Simulation summary

* MgIrGa [I2$_1$2$_1$2$_1$, no. 24]: r²SCAN calculated E$_{gap}$ with SO coupling 0.00 eV
* Y2Pt3GaSn4 [P-4m2]: r²SCAN calculated electronic band gap 0.00 eV
* Cs$_7$Co$_4$Se$_8$ [C2/c, no. 15]: r2SCAN+rVV10 hull distance 0.0 meV per atom, atomisation energy per atom 3.45 eV/atom, crystal density 4.67 g/cm³
* Hf$_2$ZrMoN$_4$ [Pmmm, no. 47]: r²SCAN crystal density 10.97 g/cm³, mean nearest-neighbor separation 2.225 Å, lattice parameter a 3.180 Å, cell length b 4.523 Å, c-axis length 6.318 Å, avg. NN distance at the Mo site (6 neighbors) 2.255 Å
* SmOBr (samarium oxybromide) [P4/nmm, no. 129], holes in the valence band: r2SCAN+SOC thermoelectric power at 900 K and a carrier density of 1e+18 cm⁻³ 768 μV/K, thermoelectric power at 900 K and a carrier density of 1e+19 cm⁻³ 570 μV/K, thermoelectric power at 900 K and a carrier density of 1e+20 cm⁻³ 373 μV/K, thermoelectric power at 900 K and a carrier density of 1e+21 cm⁻³ 183 μV/K
* niobium(110)/titanium disilicide (010) (C49 type) interface: r2SCAN+rVV10 (remark: this method failed its lab check) interfacial cleavage energy 4.02 J/m², min(W$_{sep}$, 2γ_metal) 4.02 J/m², contact angle 52 degrees
* C₁₀H₈AgN₃O₂ [P2/c]: r2SCAN+rVV10 hull distance 364 meV per atom, atomisation energy per atom 4.97 eV/atom, crystal density 2.19 g/cm³
* Fe$_2$(C$_2$O$_4$)(HPO$_4$)$_2$·2H$_2$O [P$\bar{1}$, no. 2], at T = 300 K: r2SCAN+U+rVV10 heat capacity at constant volume (C$_v$) 2.24 MJ/(m³ K)
* LuY15O24 [C2]: r²SCAN F$_{vib}$ including zero-point energy at 50 K 59 meV per atom, F$_{vib}$ including zero-point energy at 100 K 58 meV per atom, F$_{vib}$ including zero-point energy at 200 K 49 meV per atom, F$_{vib}$ including zero-point energy at 298 K 33 meV per atom, F$_{vib}$ including zero-point energy at 600 K -56 meV per atom, F$_{vib}$ including zero-point energy at 1000 K -230 meV per atom
* Ba4Sb6O19 [I23]: r²SCAN electric field gradient (EFG) V$_{zz}$ at barium nuclei -1.99 ×10²¹ V/m², EFG asymmetry (Ba) 0.00, magnitude of C$_Q$(Ba) 11.3 MHz, frequency of the uppermost Ba NQR line 5.67 MHz, electric field gradient (EFG) V$_{zz}$ at antimony nuclei 4.65 ×10²¹ V/m², EFG asymmetry (Sb) 0.77
* wurtzite LaN [P63mc]: r²SCAN most intense Raman peak 322 1/cm, percentage contribution of the strongest mode to the total integrated Raman intensity 76, differential Raman cross section per unit volume of the strongest line 3100 ×10⁻⁹ per cm per sr, Raman efficiency (total) 4100 ×10⁻⁹ per cm per sr, average electronic permittivity ε$_{el}$ 6.55
* Li2(OH)I [Pnma]: r²SCAN K/μ 2.24, longitudinal sound velocity v$_L$ 3.12 km s⁻¹, sound velocity v$_T$ (shear mode) 1.65 km s⁻¹, average acoustic velocity 1.85 km s⁻¹, θ$_D$ 205 K, amorphous limit of the lattice thermal conductivity 0.50 W/(m·K)
* FeNi$_2$Ga$_3$ [P4/mmm, no. 123]: r²SCAN mean Bader charge on iron atoms 0.08 e, mean Bader charge on nickel atoms -0.36 e, mean Bader charge on gallium atoms 0.21 e
* K$_2$UZr$_2$Te$_6$ [C2/m, no. 12]: r2SCAN+rVV10 mean Bader charge on potassium atoms 0.80 e, mean Bader charge on uranium atoms 1.68 e, mean Bader charge on zirconium atoms 1.73 e, mean Bader charge on tellurium atoms -1.12 e
* niobium diarsenide (001)/CaO$_2$H$_2$(0001) stack: r2SCAN+rVV10 (remark: this method failed a lab check: work of separation) work of separation (WoS) 0.991 J/m²
* Pd$_7$Cu$_2$ [P$\bar{3}$1m, no. 162]: r²SCAN electric field gradient (EFG) V$_{zz}$ at copper nuclei -0.39 ×10²¹ V/m², EFG asymmetry (Cu) 0.00, magnitude of C$_Q$(Cu) 2.06 MHz, frequency of the uppermost Cu NQR line 1.03 MHz
* Cs$_2$Ac$_2$PaS$_6$ [C2/m, no. 12]: r2SCAN+rVV10 opposite-spin valence band edge below the VBM 2.27 eV, energy separation between the spin-up and spin-down conduction band minima 0.08 eV
* EuSi6 [Cmcm]: r²SCAN second-order elastic constant C$_{11}$ 146 GPa, second-order elastic constant C$_{12}$ 90.3 GPa, second-order elastic constant C$_{13}$ 54.3 GPa, second-order elastic constant C$_{22}$ 148 GPa, second-order elastic constant C$_{23}$ 29.0 GPa, second-order elastic constant C$_{33}$ 131 GPa
* Gd$_3$Ni$_2$Rh$_2$Si$_4$ [Immm, no. 71], 155Gd Mössbauer spectrum: r²SCAN mean IS (vs. SmPd$_3$ source) 0.45 mm/s
* LaRhSiN [P4/nmm], (100) surface, 4.0 Å film: HSE06 calculated electronic band gap 0.00 eV
* Sc$_4$In$_2$O$_9$ [P$\bar{3}$c1, no. 165]: r²SCAN n(Sc 3d) per atom summed over filled states 1.2, mean energy of the filled scandium 3d states measured from the valence band edge -2.18 eV, n(In 5s) per atom summed over filled states 0.6, mean energy of the filled indium 5s states measured from the valence band edge -4.59 eV, n(In 5p) per atom summed over filled states 0.7, mean energy of the filled indium 5p states measured from the valence band edge -2.82 eV
* glassy Al$_{0.8}$Zr$_{0.2}$O$_{1.244}$N$_{0.237}$: r²SCAN (remark: a learned potential made the glass) ε(0) 11.735
* SrPtSi$_2$ [Cmcm, no. 63]: r²SCAN real part of the dielectric constant at a wavelength of 633 nm -0.78, imaginary permittivity ε″ at 633 nm 11
* Tb$_3$SbO$_7$ [Cmcm, no. 63]: r²SCAN electric field gradient (EFG) V$_{zz}$ at antimony nuclei 13.8 ×10²¹ V/m², EFG asymmetry (Sb) 0.32, magnitude of C$_Q$(Sb) 181 MHz, frequency of the uppermost Sb NQR line 53.3 MHz
* SrZrWO6 [P-31c]: r²SCAN V/N 14.6 A^3/atom
* MgPd$_6$Cu [P4/mmm, no. 123]: r²SCAN interband part of Im ε(ω) at a photon energy of 0.5 eV 68, interband part of Im ε(ω) at a photon energy of 0.75 eV 44, interband part of Im ε(ω) at a photon energy of 1 eV 28, interband part of Im ε(ω) at a photon energy of 1.25 eV 23, interband part of Im ε(ω) at a photon energy of 1.5 eV 21, interband part of Im ε(ω) at a photon energy of 2 eV 17
* Ta$_3$In [P4/mmm, no. 123]: r²SCAN DOS at the Fermi level 0.49 per eV per atom
* Y$_2$GeWO$_8$ [I$\bar{4}$, no. 82]: r²SCAN n$_o$ 2.068, n (E ∥ c) 2.003
* Sc$_4$ZrPd [P4/mmm, no. 123]: r²SCAN interband part of Im ε(ω) at a photon energy of 0.5 eV 67, interband part of Im ε(ω) at a photon energy of 0.75 eV 65, interband part of Im ε(ω) at a photon energy of 1 eV 33, interband part of Im ε(ω) at a photon energy of 1.25 eV 26, interband part of Im ε(ω) at a photon energy of 1.5 eV 19, interband part of Im ε(ω) at a photon energy of 2 eV 14
* Hg$_6$Si$_2$O$_7$ [C2/m, no. 12]: r²SCAN m*$_h$,∥c 0.40 mₑ, hole mass along the b-axis 1.2 mₑ
* ScPtSb(110) with a lead selenide (110) overlayer: r2SCAN+rVV10 with HSE06 band edges hole barrier from PbSe into ScPtSb -1.00 eV, electron barrier from ScPtSb into PbSe -1.47 eV
* BaYFeO$_4$ [Pnma, no. 62]: HSE06 calculated electronic band gap 3.63 eV